Task: estimate the r2SCAN result for tetragonal intermetallic La2InAl2 (space group P4/mbm).
Answer: interband ε2 (0.5 eV) 35, interband ε2 (0.75 eV) 34, interband ε2 (1 eV) 44, interband ε2 (1.25 eV) 39, interband ε2 (1.5 eV) 30 and interband ε2 (2 eV) 26

Q: What does r2SCAN+rVV10 give for monoclinic K2TiTe2S (space group C2/c)?
A: The energy above hull is 49 meV/atom, the cohesive energy is 3.71 eV/atom, the density is 3.47 g/cm³ and the formation energy with spin-orbit coupling is -1.228 eV/atom.